Computed values

## triclinic gallium niobate (P1)
PET-MAD-S 1.6+D3(BJ) (machine-learned potential) results
unit-cell volume: 301.4 Å³
number of atoms in the cell: 24

## rhombohedral Ga₃B₂As₅ (R3m)
PBEsol results
unit-cell volume (hexagonal axes): 566.0 Å³
number of formula units Z: 3

## hexagonal Ga₂Cu₄Zr₃ (P-62m)
r²SCAN results
unit-cell volume (9 atoms): 143.7 Å³
volume per atom: 15.96 Å³

## monoclinic NiCoSc₂O₆ (P2₁/c)
PBEsol results
unit-cell volume: 187.0 Å³
number of formula units Z: 2

## cubic RhThSb (F-43m)
revM06 results
unit-cell volume: 298.9 Å³
number of atoms in the cell: 12
volume per atom: 24.91 Å³

## orthorhombic Cu₅Au₂Ag (Cmmm)
MS1 results
unit-cell volume: 214.2 Å³
number of atoms in the cell: 16

## rhombohedral Au₃Rb₃Sb₂ (R-3m)
PBEsol results
unit-cell volume (hexagonal axes, Z = 3): 771.3 Å³

## tetragonal calcium disilicide (I4₁/amd)
MACE-MPA-0 (machine-learned potential) results
unit-cell volume: 244.1 Å³
number of atoms in the cell: 12

## BaSrInNbO6 (F-43m)
r²SCAN results
unit-cell volume: 560.4 Å³
number of atoms in the cell: 40

## monoclinic C₈H₁₆N₂O₄ (P2₁)
r2SCAN+rVV10 results
unit-cell volume: 501.0 Å³
number of formula units Z: 2

## triclinic AlLuBr₂Cl₄ (P1)
PET-OMat-S+D3(BJ) (machine-learned potential) results
unit-cell volume (8 atoms): 214.5 Å³
volume per atom: 26.81 Å³

## orthorhombic NiPtSi₂ (Pmn2₁)
PBE results
unit-cell volume (8 atoms): 111.1 Å³
volume per atom: 13.88 Å³

## cubic SZO
PBEsol results
unit-cell volume (Z = 1): 70.77 Å³
volume per atom: 14.15 Å³

## monoclinic C₂H₂N₄O₁₂ (P2₁/c)
r2SCAN+D3(BJ) results
unit-cell volume (40 atoms): 449.0 Å³

## WC-type tantalum arsenide
r2SCAN+rVV10 results
unit-cell volume (Z = 1): 34.40 Å³
volume per atom: 17.20 Å³

## WSeTe (P1)
rev-vdW-DF2 results
unit-cell volume (Z = 4): 288.4 Å³